Calculated properties

Mg6MnN5 (P63/mcm) was studied in DFT-HSE06, where its calculated electronic band gap equals 2.60 eV.

Cl6CuIrRb (C2) was studied in r²SCAN+rVV10, where its E_above_hull equals 46 meV/atom, its energy of cohesion equals 3.37 eV/atom, its crystallographic density D_x equals 3.80 g cm⁻³ and its formation energy per atom including spin-orbit coupling equals -1.108 eV/atom.

Within DFT-HSE06, LaO6RuSrZn (Pc) is found to have a calculated smallest direct gap of 2.79 eV and a calculated E_g (with SOC) of 2.73 eV.

Within Stillinger-Weber (force field), ordered Cd0.2Zn0.8Se0.4Te0.6 (R3m) (under uniaxial strain of +1% in the [1-100] direction) is found to have a frequency of the lowest Γ-point optical mode (negative values denote imaginary frequencies) of 32.79 1/cm.

Within r²SCAN+rVV10, NiSnTe4 (P2/m) is found to have a DOS at E_F with SOC of 0.38 per eV per atom.

Within r²SCAN and HSE06, Sr3Gd4O9 (R3) is found to have a wavenumber of the most intense infrared band of 309 1/cm, an intensity of the strongest IR band of 3421 km/mol, a combined IR intensity of all vibrational modes of 12723 km/mol and a highest LO frequency of the IR-active modes of 640 1/cm.

C2Cr2Sr (I4/mmm) (ε_biax = +1% in the (001) plane) was studied in DFT-HSE06, where its frequency of the lowest Γ-point optical mode (negative values denote imaginary frequencies) equals 70.89 1/cm.

MoO5W (C2/c) was studied in DFT-r2SCAN, where its N(E) within ~0.4 eV of E_F equals 0.451 states/eV per atom.

The (N_O–Ti_In) defect complex in bixbyite In2O3 was studied in PBE0, where its trap level E_t − E_v (+2/+3) equals 1.48 eV and its trap level E_t − E_v (0/+2) equals 2.17 eV.

Within DFT-r2SCAN, BaB2S4 (P21/c) (at 600 K) is found to have a 50% quantile of the κ_L-weighted phonon frequency distribution of 42 1/cm and a 90% quantile of the κ_L-weighted phonon frequency distribution of 303 1/cm.

Within DFT-r2SCAN, P0.05Se0.95 glass (remark: a learned potential made the glass) is found to have a static dielectric constant of 8.536.

Within r²SCAN+rVV10, C8H9BCuF6N4 (P4/nbm) is found to have a mean net atomic charge of Cu from Bader analysis of 1.22 e, a mean net atomic charge of B from Bader analysis of 2.51 e, a mean net atomic charge of C from Bader analysis of 0.57 e, a mean net atomic charge of N from Bader analysis of -1.31 e, a mean net atomic charge of H from Bader analysis of 0.23 e and a mean net atomic charge of F from Bader analysis of -0.85 e.